According to PBE, Ba2 La1 O6 Sb1 (R-3, #148) has a unit cell volume (hexagonal axes) of 502.7 Å³, a number of formula units Z of 3 and a volume per atom of 16.76 Å³.
According to PBE+U, Ge2 Mn1 O7 Rb4 (P-1, #2) has a unit cell volume of 295.3 Å³, a number of formula units Z of 1 and a volume per atom of 21.09 Å³.
According to r2SCAN+rVV10, C1 Se2 Ta2 (P-3m1, #164) has a unit cell volume of 86.35 Å³ and a number of atoms in the cell of 5.
At the PET-OMat-S (machine-learned potential) level, wurtzite AlN (P63mc) shows a unit cell volume (Z = 2) of 42.53 Å³ and a volume per atom of 10.63 Å³.
According to CHGNet 0.3.0 (machine-learned potential), Ag has a unit cell volume of 71.94 Å³ and a number of atoms in the cell of 4.
At the PET-MAD-S 1.6+D3(BJ) (machine-learned potential) level, Ga2 Se1 Te1 (P6_3mc, #186) shows a unit cell volume of 435.6 Å³ and a number of atoms in the cell of 16.
According to r2SCAN, LiRhSc2 (Fm-3m) has a unit cell volume (Z = 4) of 280.2 Å³.
According to Stillinger-Weber (force field), Cd1 S2 Zn1 (P3m1, #156) has a unit cell volume (4 atoms) of 88.62 Å³ and a volume per atom of 22.16 Å³.